When Ca2AsBr (space group C2/c) is calculated with r2SCAN+rVV10, the energy above the ground-state hull is 0.0 meV per atom, the E_coh per atom is 4.06 eV/atom and the mass density is 3.56 g cm⁻³.